| Crystal | Symmetry | Theory | Result |
|---|---|---|---|
| BaBi3 | Cmcm | r²SCAN+rVV10 | cell volume 575.4 Å³; number of formula units Z 4; volume per atom 35.96 Å³ |
| Tl5CrBr8 | Cmmm | r²SCAN+U+rVV10 | unit-cell volume (Z = 2) 1077 Å³ |
| Ca5ZnO6 | P-6m2 | r2SCAN | unit cell volume (12 atoms) 188.9 Å³ |
| In4PAs3 | Amm2 | PET-MAD-S 1.6 (machine-learned potential) | unit-cell volume 443.5 Å³; number of formula units Z 2 |
| Li3PTe4 | I-42m | r2SCAN | volume of the unit cell 476.7 Å³; number of atoms in the cell 16 |
| Ti2NbAu2 | I4/mmm | optB86b-vdW | unit cell volume 169.5 Å³; number of atoms in the cell 10 |
| CoPt7 | Fm-3m | SOGGA | volume of the conventional unit cell (32 atoms) 461.1 Å³ |
| NiAuSn4 | P4/mmm | PBEsol | unit cell volume (Z = 1) 133.8 Å³; volume per atom 22.29 Å³ |
| CsO3Br | R3m | WC | volume of the conventional unit cell (hexagonal axes) 278.6 Å³; number of formula units Z 3 |
| CsAcTeSe | R3m | rev-vdW-DF2 | cell volume (hexagonal axes, 12 atoms) 499.8 Å³ |
| U2Al | C2/m | r2SCAN | cell volume V (Z = 2) 123.7 Å³ |
| CsAsCl4 | Pbcm | r2SCAN | volume of the unit cell 815.3 Å³; number of formula units Z 4 |
| La2Co2CSi2 | C2/m | PBEsol | unit cell volume (Z = 2) 237.2 Å³ |
| Na3V2Mn2H12 | P-4 | r²SCAN+rVV10 | conventional cell volume 196.5 Å³; number of formula units Z 1 |
| LiCuInAlTeS3 | P1 | PBEsol | cell volume V 176.1 Å³; number of atoms in the cell 8 |
| Hf6PtZn5 | Immm | r2SCAN | unit-cell volume 426.5 Å³; number of atoms in the cell 24; volume per atom 17.77 Å³ |